Calculated properties

- SnPb3Se2Te2 [Fmm2, no. 42]: SCAN+rVV10 unit cell volume (32 atoms) 1011 Å³
- CdZn3Se3Te [R3m, no. 160]: HSE06 volume of the unit cell (hexagonal axes, 24 atoms) 623.9 Å³
- orthorhombic As2O5: PBE+D3 cell volume V (28 atoms) 350.3 Å³
- Pb2InSe2Br [Imm2, no. 44]: r2SCAN unit-cell volume 377.4 Å³, number of formula units Z 2